We ran DFT-r2SCAN on La2SbO2 [I4/mmm] and found that its unit cell volume (10 atoms) is 230.5 Å³. We ran DFT-PBEsol on cubic cadmium selenide [F-43m] and found that its unit-cell volume (Z = 4) is 225.9 Å³. When MnFe2V3O12 [Cc] is calculated with r²SCAN+U, the unit-cell volume (Z = 4) is 744.5 Å³. We ran HSE06+D3(BJ) on niobium tetrafluoride [I4/mmm] and found that its volume of the unit cell is 133.8 Å³ and its number of formula units Z is 2. When ordered KSe0.5S0.5 [P63mc] is calculated with DFT-PBEsol, the volume of the conventional unit cell (8 atoms) is 248.2 Å³. When LaCu2PS2 [I4/mmm] is calculated with DFT-PBEsol, the unit cell volume is 262.4 Å³, the number of formula units Z is 2 and the volume per atom is 21.87 Å³. We ran DFT-r2SCAN on K2SnTeO6 [R3] and found that its unit cell volume (hexagonal axes) is 465.0 Å³ and its number of formula units Z is 3. We ran DFT-PBEsol on Tl2PBi [I-42d] and found that its cell volume (Z = 4) is 528.9 Å³ and its volume per atom is 33.06 Å³. When Mg4HfSn4GeF30 [P1] is calculated with DFT-r2SCAN, the unit cell volume (40 atoms) is 554.0 Å³ and the volume per atom is 13.85 Å³. We ran LDA+U on HoNi3B2 [P6/mmm] (remark: not the ground state) and found that its cell volume V (6 atoms) is 63.07 Å³. When AuNi3 [Pmmm] is calculated with EAM (force field), the unit cell volume (4 atoms) is 49.85 Å³ and the volume per atom is 12.46 Å³. When cubic potassium cadmium fluoride [Pm-3m] is calculated with PET-MAD-S 1.6+D3(BJ) (machine-learned potential), the unit cell volume is 82.93 Å³ and the number of atoms in the cell is 5. We ran r²SCAN-L on iridium disulfide [Pnma] and found that its unit cell volume is 410.6 Å³, its number of formula units Z is 8 and its volume per atom is 17.11 Å³. We ran GFN1-xTB (tight binding) on In2GaAlN4 [Pm] and found that its unit cell volume is 117.6 Å³, its number of formula units Z is 1 and its volume per atom is 14.71 Å³. We ran OFR2 on BaCaCo2Si2 [P4mm] and found that its volume of the unit cell is 131.7 Å³, its number of formula units Z is 1 and its volume per atom is 21.95 Å³. We ran DFT-PBE on TaNb5S4O4 [Pm] and found that its volume of the unit cell is 236.7 Å³, its number of formula units Z is 1 and its volume per atom is 16.90 Å³.